strontium sulfide (#221) (at 3 GPa) was studied in AM05, where its harmonic mean of the directional hole effective masses equals 0.393 m_e.
Within PET-OMAD-S (machine-learned potential), CuZn₂Al (#25) is found to have a cell volume per atom of 13.5 Å³ per atom.
Within r2SCAN+rVV10, TiMo₃Se₂Te₆ (#156) (+2% uniaxial strain along [1-100], other dimensions held) is found to have a lowest zone-center optical phonon frequency (negative if imaginary) of 13.48 1/cm.
a bilayer with GaS on top of WSeS was studied in r2SCAN+rVV10 with HSE06 band edges, where its conduction-band edge of GaS above that of WSeS equals 0.477 eV.